Computed values

With PET-OMat-S+D3(BJ) (machine-learned potential), we obtain for AlSe in C2/m a unit cell volume (Z = 4) of 204.8 Å³. Calculations on Pb₂ZrO₅ in P2₁2₁2₁ with r²SCAN+rVV10 yield a unit cell volume (Z = 4) of 455.0 Å³. Calculations on HfZrVTe6 in R3 with rVV10 yield a unit cell volume (hexagonal axes, Z = 3) of 803.4 Å³ and a volume per atom of 29.76 Å³. With GGA-PBE, we obtain for ordered Al₀.₃₇₅In₀.₆₂₅N in Cm a unit cell volume of 441.7 Å³ and a number of atoms in the cell of 32. Calculations on rock-salt PbSe in Fm-3m with r²SCAN yield a unit cell volume of 235.9 Å³ and a number of atoms in the cell of 8. With GGA-PBE, we obtain for TmMnB₄ in Pbam a unit cell volume (Z = 4) of 224.2 Å³. Calculations on In5GaSb6 in C222 with rMS-RPBEl yield a unit cell volume (24 atoms) of 833.0 Å³ and a volume per atom of 34.71 Å³. Calculations on hexagonal diamond Si in P63/mmc with GGA-PBEsol yield a unit cell volume (4 atoms) of 80.20 Å³. With r²SCAN, we obtain for SrPtSi in P2₁3 a unit cell volume (Z = 4) of 275.5 Å³ and a volume per atom of 22.96 Å³. Calculations on MnNi₆Al in P4/mmm with r²SCAN yield a unit cell volume of 88.56 Å³ and a number of atoms in the cell of 8. Calculations on LaCo₂Si₂ in Fmmm with r²SCAN+rVV10 yield a unit cell volume (Z = 4) of 317.4 Å³. Calculations on Na₄CuMn₅O₁₀ in C2/m with r²SCAN yield a unit cell volume of 421.6 Å³, a number of atoms in the cell of 40 and a volume per atom of 10.54 Å³. With GGA-PBEsol, we obtain for Cd4HgSTe4 in R3m a unit cell volume (hexagonal axes) of 967.0 Å³ and a number of formula units Z of 3. With GGA-PBE, we obtain for Ga₂Al₃BSb₆ in P3m1 a unit cell volume of 338.5 Å³ and a number of atoms in the cell of 12. With GGA-PBE, we obtain for Zr₃Si₃N₈ in R3 a unit cell volume (hexagonal axes) of 505.1 Å³ and a number of atoms in the cell of 42. With GGA-PBEsol, we obtain for Zn5Se4Te in I-4m2 a unit cell volume of 469.4 Å³, a number of formula units Z of 2 and a volume per atom of 23.47 Å³.